Simulation summary

| Compound | Symmetry | System | Theory | Result |
|---|---|---|---|---|
| Li2NiN | P-3m1 | double counting: fixed, bands: pbesol, kelvin: 600 | PBEsol+DMFT at 600 K with a fixed double counting | magnetic ions' share of the states at the poorer edge of the gap by DMFT, taken as 0 if there is no gap or a wide band sets it 0.00 % |
| moganite (silicon(IV) oxide) | C2/c | - | r2SCAN | hole mass (harmonic mean over directions) 3.079 m_e |